First-principles data

At the DFT-r2SCAN level, W2Si3C5 in R3m shows a density of states within about 0.2 eV of the Fermi level of 0.282 states/eV per atom.

At the DFT-r2SCAN level, ZnO (zinc(II) oxide) in No. 108 shows an electron mass (in the ab plane) of 0.25 m_e and an electron mass (along c) of 0.23 m_e. Measurements on ZnO (P63mc) find an electron mass of 0.28 m_e (single crystal, in the basal plane, bare mass, magnetic field parallel to c, cyclotron resonance). Measurements on ZnO (wurtzite, P63mc) find an electron mass of 0.28 m_e (along c, 300 K).

At the DFT-r2SCAN level, TiNbMnRu in P4mm shows a quadrupole coupling size (Nb) of 5.23 MHz, a highest NQR line (Nb) of 0.872 MHz, a field gradient Vzz (Mn) of 0.27 ×10²¹ V/m², a field gradient's asymmetry (Mn) of 0.00, a quadrupole coupling size (Mn) of 2.16 MHz and a highest NQR line (Mn) of 0.647 MHz.

At the r2SCAN with HSE06 band edges level, PtIn2/3C-SiC (100) (remark: this method failed its lab check) shows an electron barrier of 0.66 eV and a hole barrier of 1.56 eV.